Calculated properties

LiGaH<sub>4</sub> (lithium gallium hydride) (#63); r²SCAN; theoretical gravimetric H<sub>2</sub> release capacity 5.00 %